1. Ti2Ta8Ir (space group C2/m): r²SCAN field gradient Vzz (Ti) -1.55 ×10²¹ V/m², field gradient's asymmetry (Ti) 0.54, quadrupole coupling size (Ti) 9.24 MHz, highest NQR line (Ti) 1.92 MHz